Task: estimate the r2SCAN with HSE06 band edges result for a P vacancy defect in marcasite-type iron diphosphide.
Answer: unpaired electrons (charge +3) 4, unpaired electrons (charge +2) 3, unpaired electrons (charge +1) 2, unpaired electrons (charge 0) 1 and unpaired electrons (charge -1) 0.00

Q: What does r2SCAN with HSE06 band edges give for Ba on K's site in KH (Fm-3m) (remark: further charges may be stable)?
A: The unpaired electrons (charge +1) is 0.00 and the unpaired electrons (charge 0) is 1.